Calculated properties

| compound | symmetry | system | experiment | functional | γ [mJ/(mol K²)] |
|---|---|---|---|---|---|
| Pt1 Ru1 | P-6m2, hexagonal | - | - | PBEsol+DMFT | 8.206 |
| Hf1 Ni5 | Cmmm, orthorhombic | - | - | PBEsol+DMFT | 17.004 |
| Co1 Ni4 Si3 Y2 | P-4m2, tetragonal | 2 GPa | - | PBEsol+DMFT | 42.13 |
| YCo2SiAs | Fmm2 | - | - | PBEsol+DMFT | 18.295 |
| Fe1 Si1 | Pm-3m, cubic | [001] axis strained uniaxially by -1% | Fe1 Si1 (cubic, P213): Sommerfeld coefficient = 5.1 mJ/(mol K²) (linear term below 0.1 K, from defect-induced carriers) | PBEsol+DMFT | 1.810 |
| Nb3 W5 | Im-3m, cubic | ε_biax = -3.6% in the (001) plane | - | PBEsol+DMFT | 8.384 |
| Co4Ni3Ag | P2/m | - | - | PBEsol+DMFT | 180.16 |
| Ni1 Si1 Zr1 | P6_3mc, hexagonal | - | - | PBEsol+DMFT | 2.217 |
| Sn1 Ti1 Zr1 | P4/nmm, tetragonal | - | - | PBEsol+DMFT | 8.832 |
| Al1 C2 Nb3 | P6_3/mmc, hexagonal | - | - | PBEsol+DMFT | 4.248 |
| Ca2 Mn2 N1 P2 | C2/m, monoclinic | (010) slab, 3.7 Å thick layer | - | PBEsol+DMFT | 18.725 |
| Al2 Ni2 Zn1 | P-3m1, trigonal | - | - | PBEsol+DMFT | 5.190 |
| Ba2 Co1 Ga1 | R3m, rhombohedral | [11-20] axis strained uniaxially by +0.5% | - | PBEsol+DMFT | 11.536 |
| C15 ZrMn2 | Fd-3m, cubic | - | - | PBEsol+DMFT | 29.754 |
| Al1 Fe1 Ni1 Ti1 | F-43m, cubic | - | - | PBEsol+DMFT | 13.984 |
| tetragonal CrB | I4_1/amd, tetragonal | (100) slab, 4.3 Å thick layer | - | PBEsol+DMFT | 16.858 |
| Ti5In4Al | P4/mmm | - | - | PBEsol+DMFT | 32.89 |
| Co2 Fe1 Ni2 | Cm, monoclinic | - | - | PBEsol+DMFT | 72.90 |
| Pd1 Pt1 Se4 | C2/m, monoclinic | - | - | PBEsol+DMFT | 5.508 |
| Ag1 Al4 Co2 | R-3m, rhombohedral | - | - | PBEsol+DMFT | 22.645 |
| Fe2 Ga4 Sc1 | I4/mmm, tetragonal | 2 GPa | - | PBEsol+DMFT | 96.81 |
| Co1 Hf1 Sc1 Zn1 | P4mm, tetragonal | - | - | PBEsol+DMFT | 10.576 |
| As1 N1 V2 | P6_3/mmc, hexagonal | - | - | PBEsol+DMFT | 11.872 |
| Co3 Mn5 Ta3 Zn1 | P3m1, trigonal | - | - | PBEsol+DMFT | 45.82 |
| BaFePtP2 | F222 | - | - | PBEsol+DMFT | 28.020 |
| Al3 Co1 Ti2 | P6_3/mmc, hexagonal | - | - | PBEsol+DMFT | 42.486 |
| Co2 Hf1 P2 | P-3m1, trigonal | - | - | PBEsol+DMFT | 12.420 |
| TbMnCoSi2 | I-4m2 | - | - | PBEsol+DMFT | 36.070 |
| Al5 Co2 Ni1 | R-3m, rhombohedral | 3 GPa | - | PBEsol+DMFT | 50.416 |
| Ir1 Mo1 Ni1 W1 | Fmmm, orthorhombic | - | - | PBEsol+DMFT | 7.604 |
| Ge1 Ni2 S4 | Fd-3m, cubic | - | - | PBEsol+DMFT | 22.806 |
| Ni1 Pt1 | Amm2, orthorhombic | - | Pt0.5Ni0.5 (alloy, disordered fcc, Fm-3m): Sommerfeld coefficient = 12.81 mJ/(mol K²) (polycrystal, disordered, low-temperature specific heat) | PBEsol+DMFT | 19.988 |